Simulation summary

Calculations on NdMnSbO (P4/nmm) (at 600 K) with r²SCAN yield a median heat-carrier speed in the most thermally conductive direction of 1.5 km s⁻¹ and a median relaxation time of heat-carrying phonons along the highest-κ direction of 4.8 ps.

Calculations on SnGe4Te4Se (R3m) with HSE06 with spin–orbit coupling yield a S<sub>a</sub> (undoped, 300 K) of 241 uV/K, a S<sub>a</sub> (undoped, 600 K) of 99 uV/K and a S<sub>a</sub> (undoped, 900 K) of 48 uV/K.

Calculations on Ba2CdPuO6 (P21/c) with r²SCAN yield a size of the spin moment per plutonium atom with spin-orbit interaction included of 0.05 μB.

Calculations on rhombohedral Ba<sub>3</sub>NpS<sub>6</sub> (R-3c, No. 167) with HSE yield a theoretical smallest valence-to-conduction band separation at the same k-point of 1.56 eV.

Calculations on AgCd5Cl12 (C2/m) with r2SCAN+rVV10 yield a mean Ag Bader volume of 16.5 Å³, a mean Cd Bader volume of 15.8 Å³ and a mean Cl Bader volume of 28.7 Å³.

Calculations on orthorhombic CaPtSn (Pnma, No. 62) with r²SCAN yield an elastic tensor component C<sub>44</sub> of 43.2 GPa, an elastic tensor component C<sub>55</sub> of 21.7 GPa and an elastic tensor component C<sub>66</sub> of 26.3 GPa.

With r²SCAN, we obtain for tetragonal HfCo<sub>2</sub>Pd (P4/mmm, No. 123) an absorptive part of the interband relative permittivity at 0.5 eV of 19, an absorptive part of the interband relative permittivity at 0.75 eV of 17, an absorptive part of the interband relative permittivity at 1 eV of 15, an absorptive part of the interband relative permittivity at 1.25 eV of 19, an absorptive part of the interband relative permittivity at 1.5 eV of 17 and an absorptive part of the interband relative permittivity at 2 eV of 30.

Calculations on RbBiCr4O14 (P21/c) with r2SCAN shifted to the HSE06 gap yield a refractive index at 589 nm at 28° to the c axis of 2.25, a refractive index n<sub>b</sub> at 589 nm of 2.26 and a principal refractive index at 589 nm (27° from a) of 2.29.

Calculations on triclinic MoTe<sub>3</sub>SeBr (P-1, No. 2) with r2SCAN+rVV10 yield a Mo–Se nearest-neighbor distance of 2.57 Å, a Te–Se nearest-neighbor distance of 2.65 Å, a closest Te–Te contact distance of 2.67 Å and a Te–Br nearest-neighbor distance of 2.85 Å.

Calculations on orthorhombic YCo<sub>2</sub>GeC (Cmcm, No. 63) with r²SCAN yield a 4d-projected local density of states at the Fermi level per eV per yttrium atom of 0.23, a 3d-projected local density of states at the Fermi level per eV per cobalt atom of 0.49, a 4s-projected local density of states at the Fermi level per eV per germanium atom of 0.013, a 4p-projected local density of states at the Fermi level per eV per germanium atom of 0.12 and a 2p-projected local density of states at the Fermi level per eV per carbon atom of 0.17.

With r2SCAN+rVV10, we obtain for Sn-119 Mossbauer data on monoclinic Ga<sub>2</sub>SnBi (P2<sub>1</sub>/m, No. 11) a δ(Sn) relative to CaSnO<sub>3</sub> or SnO<sub>2</sub> of 2.60 mm/s, a ΔE<sub>Q</sub>(Sn) of -0.35 mm/s, a main component V<sub>zz</sub> of the EFG tensor at Sn of 4.20 ×10²¹ V/m² and an EFG asymmetry parameter η at the Sn site of 0.33.

Calculations on PtZn4Co4 (Cm) with GGA-PBEsol yield a theoretical E<sub>gap</sub> of 0.00 eV.

Calculations on Pr2Mo2C3 (P21/c) with r²SCAN yield a C<sub>abs</sub>/V of a small sphere in water (400–700 nm) of 14 μm²/μm³ and a C<sub>abs</sub>/V of a small sphere in water (700–1350 nm) of 5.7 μm²/μm³.

Calculations on hexagonal Ta<sub>5</sub>Si<sub>3</sub>N (P6<sub>3</sub>/mcm, No. 193) with GGA-PBEsol yield a G of 133 GPa and a tensile modulus of 337 GPa.

With r²SCAN, we obtain for LaPdBN (P4/nmm) a colour parameter L* of 57, a redness (a*) of 16, a CIELAB b* of -6 and a CIE 1976 a,b chroma of 17.

Calculations on orthorhombic TiRuAs (Pnma, No. 62) with r²SCAN yield a ħω_p of 2.60 eV, an rms Fermi velocity ⟨v_F²⟩^(1/2) of 2.25 ×10⁵ m/s, a figure of merit ρ<sub>0λ</sub> of 17.5 ×10⁻¹⁶ Ω m², an ω<sub>p</sub>,min of 2.25 eV, a largest principal plasma frequency of 3.05 eV and a ρλ along the most favorable axis of 13.3 ×10⁻¹⁶ Ω m².

Calculations on orthorhombic Ca<sub>2</sub>AlRhO<sub>5</sub> (Cmc2<sub>1</sub>, No. 36) with r²SCAN yield an effective mass of electrons of 1.40 m_e.

With r²SCAN, we obtain for tetragonal Ni<sub>4</sub>RhPt<sub>5</sub> (P4/mmm, No. 123) a bulk modulus K of 239 GPa.

Calculations on SrPbHf2O6 (Imm2) (+2% uniaxial strain along [001]) with r2SCANh yield a theoretical E<sub>gap</sub> of 4.65 eV.

Calculations on monoclinic Cs<sub>3</sub>Sc<sub>2</sub>CrTe<sub>6</sub> (C2/m, No. 12) with HSE yield a theoretical smallest valence-to-conduction band separation at the same k-point of 1.29 eV and a theoretical SOC-corrected band gap of 0.86 eV.

Calculations on ScFe3Si2 (P6/mmm) with r²SCAN yield a bare intraband plasma frequency ħω_p of 1.64 eV, a lowest unscreened intraband plasma energy over electric-field directions of 1.47 eV, a lowest plasmon energy of 18.65 eV, a −ε′/ε″ (633 nm) of 0.21, an α<sub>s</sub> (opaque sample) of 42 % and a luminous transmittance T<sub>lum</sub> for a 10 nm thin film of 25 %.

With r2SCAN+DMFT at 600 K with J = 0 eV and a fixed double counting, we obtain for hexagonal NbMn<sub>2</sub>GaC<sub>2</sub> (P6<sub>3</sub>/mmc, No. 194) (j: 0.0, double counting: fixed, bands: r2scan, kelvin: 600) a share of the density of states projected onto magnetic ions at the poorer gap edge in dynamical mean-field theory (0 if there is no gap or a wide band sets it) of 0.00 %.

With rMS-RPBEl, we obtain for a neutral Ru vacancy (5-fold site) in LaRu2Sb2 (P4/nmm) (30-atom cell) a density of states within about 0.4 eV of the Fermi energy of 0.600 states/eV per atom.

With r²SCAN, we obtain for cubic Nb<sub>6</sub>GaSn (Pm-3, No. 200) a heat of formation of -0.21 eV/atom.